Computed values

When the Lu(4d) photoemission peak of pyrochlore Lu₂Ru₂O₇ (reference: lutetium, in space group 194) is calculated with r²SCAN, the core-level shift (CLS) is 0.31 eV, the initial-state CLS is -1.45 eV and the final-state contribution to the CLS is 1.75 eV.